Au3Ca2Si (space group R-3m) by MACE-MPA-0 (machine-learned potential) → bulk modulus B 73 GPa
AlCoFeO4 (space group P41) by r2SCAN+U → bulk modulus B 206 GPa
AlNbNi (space group Imma) by r²SCAN → bulk modulus B 188 GPa
Ba2ClCuO2 (space group R-3m) by r²SCAN → bulk modulus B 47 GPa